the Bethe-Salpeter equation for an X-ray absorption spectrum (on r2SCAN's bands) predicts that Mg4ZnO5 (space group I4/m) (remark: at one of O's 2 sites) has an O K-edge XANES first-peak cross section (BSE) of 0.79 Mb.